Computed values

Q: What does r2SCAN+rVV10 give for Cmcm ZrSi2(010) on Immm Li2PdO2(001), fit 2?
A: The shortest interatomic distance across the interface is 1.96 angstrom and the potential step due to the interface dipole is 0.520 eV.

Task: estimate the r2SCAN+rVV10 result for Fm-3m Cu(100) on P21 HfZrO4(001) [ferroelectric hafnia (100)].
Answer: shortest interatomic distance across the interface 2.03 angstrom and potential step due to the interface dipole 0.202 eV